Calculated properties

SiV3 (Pm-3m) by MS-B86bl → unit cell volume (Z = 1) 52.41 Å³, volume per atom 13.10 Å³
Cu2S2SiTe2Zn (C2) by hybrid DFT (HSE06) → unit cell volume 355.8 Å³, number of atoms in the cell 16